Computed values

compound	symmetry	theory	spin splitting ΔEVB [meV]	spin-splitting parameter α of the valence band [eV Å]	conduction band spin-splitting energy [meV]	linear spin-splitting coefficient of the conduction band [eV Å]
RhSnS	P2_1/c, monoclinic	r²SCAN+SOC	0.00	0.00	0.00	0.00
Sn3S2Cl2	C2/m	r²SCAN+SOC	0.00	0.00	0.00	0.00
Ba4B2ON4	Cmce, orthorhombic	r²SCAN+SOC	0.00	0.00	0.00	0.00
Ba8AsP3Cl4	R-3m, rhombohedral	r²SCAN+SOC	0.00	0.00	0.00	0.00
Rb2SrAs2O6	C2/m	r²SCAN+SOC	0.00	0.00	0.00	0.00
CaCF	C2/m, monoclinic	r²SCAN+SOC	0.00	0.00	0.00	0.00
K3NaCr2O8	P-3m1	r²SCAN+SOC	0.00	0.00	0.00	0.00
Cs2GaP3O10	P2_1/c, monoclinic	r²SCAN+SOC	0.00	0.00	0.00	0.00